Simulation summary

C18H18Eu2N2O22 (P-1) by r2SCAN+rVV10 => stiffness coefficient c45 7.9 GPa, stiffness coefficient c46 -4.6 GPa, stiffness coefficient c56 -0.8 GPa
Hf4RhIn (P4/mmm) by DFT (r2SCAN) => stiffness coefficient c11 211 GPa, stiffness coefficient c12 84.0 GPa, stiffness coefficient c13 110 GPa, stiffness coefficient c33 133 GPa, stiffness coefficient c44 80.1 GPa, stiffness coefficient c66 63.7 GPa
chalconatronite (Na2Cu(CO3)2·3H2O) by r2SCAN+rVV10 => stiffness coefficient c44 12.5 GPa, stiffness coefficient c55 7.3 GPa, stiffness coefficient c66 19.0 GPa, stiffness coefficient c15 3.7 GPa, stiffness coefficient c25 3.9 GPa, stiffness coefficient c35 3.9 GPa
Ba2RuOF6 (Cc) by DFT (r2SCAN) => stiffness coefficient c44 33.1 GPa, stiffness coefficient c55 51.1 GPa, stiffness coefficient c66 30.3 GPa, stiffness coefficient c15 -24.5 GPa, stiffness coefficient c25 8.1 GPa, stiffness coefficient c35 -36.9 GPa
MgPd4Bi (C2/m) by DFT (r2SCAN) => stiffness coefficient c46 -2.2 GPa
Y2Mo2C3 (C2/m) by DFT (r2SCAN) => stiffness coefficient c46 -13.7 GPa
sodium thiosulfate (P21/c) by DFT (r2SCAN) => stiffness coefficient c46 2.4 GPa
Zr3RhPt2In2Al (Amm2) by DFT (r2SCAN) => stiffness coefficient c11 168 GPa, stiffness coefficient c12 116 GPa, stiffness coefficient c13 131 GPa, stiffness coefficient c22 244 GPa, stiffness coefficient c23 103 GPa, stiffness coefficient c33 240 GPa